With r2SCAN, we obtain for PbHg₂ZnTe₄ (Pmm2, #25) an electron effective mass of 0.17 m_0. With r2SCAN, we obtain for Fe₂CoNi₃ (Cmmm, #65) a plasma frequency of 6.54 eV, a root-mean-square Fermi velocity of 5.99 ×10⁵ m/s, a product of electrical resistivity ρ and carrier mean free path λ of 9.26 ×10⁻¹⁶ Ω m², a minimum plasma frequency of 6.45 eV, a maximum plasma frequency of 6.63 eV and a product of bulk resistivity and mean free path (ρ_0λ) along the optimal axis of 8.56 ×10⁻¹⁶ Ω m². Calculations on ordered GaAlTe₀.₅S₁.₅Se (P1, #1) with HISS yield a calculated lowest direct bandgap of 3.428 eV. With r2SCAN, we obtain for CuAg₈Zn₂ (C2/m, #12) a Cu 3d orbital occupancy per atom of 9.8, a normalized first moment of the occupied Cu 3d projected density of states about E_F of -2.37 eV, an Ag 4d orbital occupancy per atom of 9.9, a normalized first moment of the occupied Ag 4d projected density of states about E_F of -4.99 eV, a Zn 3d orbital occupancy per atom of 10 and a normalized first moment of the occupied Zn 3d projected density of states about E_F of -7.73 eV.